Computed values

compound & functional & conduction band step from the bottom layer to the top layer [eV] \\
\hline
2D heterostructure yttrium oxyiodide/platinum dioxide & r2SCAN+rVV10 with HSE06 band edges & 2.34 \\
2D heterostructure ZrSeS/tin diselenide & r2SCAN+rVV10 with HSE06 band edges & 0.188 \\